Calculated properties

r2SCAN meta-GGA gives RhCo₂Si in Pnma a unit-cell volume of 187.7 Å³ and a number of atoms in the cell of 16.
DFT (PBE) predicts that GeSi₃O₈ in Immm has a unit-cell volume of 203.0 Å³ and a number of formula units Z of 2.
MACE-MPA-0 (machine-learned potential) gives Nb₄B₂TiSe in P-6m2 a unit-cell volume (Z = 1) of 121.6 Å³.
AM05 predicts that GaCd₂LiS₄ in I-42m has a unit-cell volume of 361.3 Å³ and a number of atoms in the cell of 16.